Hf10Ge7 in P-31m / r²SCAN / volume of the unit cell: 317.7 Å³ / number of formula units Z: 1
NbMoCo6 in P-6m2, No. 187 / PBE / volume of the unit cell: 93.90 Å³ / number of formula units Z: 1
LaNbO4 in I41/amd, No. 141 / HSE06 / volume of the unit cell (Z = 4): 394.2 Å³ / volume per atom: 16.43 Å³
Ba2LaTaO6 in R-3, No. 148 / PBEsol / volume of the unit cell (hexagonal axes, 30 atoms): 475.7 Å³
Zn3TeO2 in Cmc21, No. 36 / PBEsol / volume of the unit cell: 375.3 Å³ / number of formula units Z: 4 / volume per atom: 15.64 Å³
Gd3C in Immm, No. 71 / HSE06 / volume of the unit cell (8 atoms): 215.4 Å³
Co2Pt3Cu in P4/mmm / r²SCAN / volume of the unit cell: 80.25 Å³ / number of formula units Z: 1
BaSm2MnHPO2F2 in R3m, No. 160 / r²SCAN / volume of the unit cell (hexagonal axes, Z = 3): 498.3 Å³
AuI in P42/ncm, No. 138 / r²SCAN / volume of the unit cell (Z = 4): 276.6 Å³
full-Heusler TiCo2Sn / PET-OMat-S (machine-learned potential) / volume of the unit cell (Z = 4): 225.3 Å³ / volume per atom: 14.08 Å³
Cs2SbICl6 in Fm-3m, No. 225 / r2SCAN+rVV10 / volume of the unit cell: 1466 Å³ / number of atoms in the cell: 40
In2S2Se in Cc, No. 9 / PBEsol / volume of the unit cell (20 atoms): 460.3 Å³
HfTaSeTeS2 in Pm, No. 6 / r2SCAN+rVV10 / volume of the unit cell (6 atoms): 142.2 Å³
Li7Mg4N5 in R-3m, No. 166 / r²SCAN / volume of the unit cell (hexagonal axes, Z = 3): 497.3 Å³
rock-salt CrN in Fm-3m, No. 225 / LDA (remark: not the ground state) / volume of the unit cell: 63.64 Å³ / number of formula units Z: 4
Ti6IrCu in I4/mmm / PET-MAD-S 1.6 (machine-learned potential) / volume of the unit cell: 253.3 Å³ / number of formula units Z: 2